DFT results

* CsNaTe (P4/nmm, no. 129), Cs-site vacancy: r²SCAN+rVV10 with HSE06 band edges (remark: further charges may be stable) emission width at 300 K (electron capture at charge 0) 0.36 eV
* Co2Ag (P-3m1, no. 164): GGA-PBEsol calculated band gap 0.0 eV
* AgMg2InSe4 (Cm, no. 8), substitutional Zn impurity at the In site: r²SCAN+rVV10 with HSE06 band edges (remark: further charges may be stable) unpaired electrons (charge 0) 1, unpaired electrons (charge -1) 0.00
* Ag2SnBiTe4 (P2/m, no. 10): HISS density of states within about 0.4 eV of the Fermi level 0.205 states/eV per atom